Computed values

compound	symmetry	functional	result
Ca6 N2 Se3	R-3c	r2SCAN meta-GGA	hull distance 0.0 meV per atom; atomisation energy per atom 4.43 eV per atom; theoretical density 3.50 g/cm3
B1 Fe1 H1 O9 P2 Rb1	P2_1/c	r²SCAN+U	hull distance 0.0 meV per atom; theoretical density 3.19 g/cm3
Na2Mg3F8	C2/m	r2SCAN meta-GGA	hull distance 40 meV per atom; atomisation energy per atom 4.65 eV per atom; theoretical density 2.79 g/cm3
Br2 Ca2 Hg1 O2	C2/m	r2SCAN meta-GGA	hull distance 0.0 meV per atom; atomisation energy per atom 3.98 eV per atom; theoretical density 5.29 g/cm3; SOC-corrected formation energy -2.124 eV per atom